At the r²SCAN+rVV10 level, orthorhombic As₂BiGa₄P in Amm2 shows a unit-cell volume of 383.3 Å³ and a number of atoms in the cell of 16.

According to r²SCAN, hexagonal Hf₂InP in P6₃/mmc has a conventional cell volume of 163.8 Å³ and a number of formula units Z of 2.

According to PET-OMAD-S (machine-learned potential), tetragonal ordered Hg₀.₈Zn₀.₂Se₀.₂Te₀.₈ in I-4m2 has a unit-cell volume (20 atoms) of 641.2 Å³.

According to PET-OMAD-S (machine-learned potential), trigonal Bi₂CaMg₂ in P-3m1 has a volume of the conventional unit cell of 147.2 Å³ and a number of atoms in the cell of 5.

At the LDA level, Rb2InBiI6 in R3 shows a volume of the unit cell (hexagonal axes) of 1331 Å³ and a number of formula units Z of 3.

At the GGA-PBEsol level, Ca2Y3ScO8 in Cm shows a unit cell volume (Z = 2) of 372.7 Å³.

According to r²SCAN, orthorhombic GeO₄Ru in P2₁2₁2 has a volume of the unit cell (Z = 2) of 117.8 Å³.

According to PET-MAD-S 1.6+D3(BJ) (machine-learned potential), trigonal Ga₂In₄SSe₅ in P3m1 has a unit-cell volume of 325.1 Å³, a number of formula units Z of 1 and a volume per atom of 27.09 Å³.

According to GGA-PBEsol, cubic GaMn₄Ti in F-43m has a unit cell volume (24 atoms) of 285.3 Å³.

According to PET-OMAD-S (machine-learned potential), Hg3Zn2SeTe4 in R3m has a volume of the conventional unit cell (hexagonal axes, 30 atoms) of 922.5 Å³.

According to HSE, tetragonal CdGaLiSe₄Zn in I-4 has a unit cell volume of 394.7 Å³, a number of formula units Z of 2 and a volume per atom of 24.67 Å³.

At the GGA-PBEsol level, orthorhombic InBi (indium bismuthide) in Pmmn shows a volume of the conventional unit cell of 115.8 Å³ and a number of atoms in the cell of 4.

At the GGA-PBEsol level, monoclinic BiGa₂Sb₅Sn₂Zn₂ in C2 shows a volume of the conventional unit cell (24 atoms) of 739.0 Å³ and a volume per atom of 30.79 Å³.

According to r²SCAN, tetragonal AsFeGeMn₃ in P4mm has a cell volume V (Z = 1) of 84.42 Å³.

At the PET-MAD-S 1.6 (machine-learned potential) level, metacinnabar (mercury sulfide) shows a unit cell volume (Z = 4) of 209.2 Å³.

At the GGA-PBEsol level, trigonal As₄Sb₂Sn₂Sr in P-3m1 shows a conventional cell volume of 234.5 Å³, a number of atoms in the cell of 9 and a volume per atom of 26.05 Å³.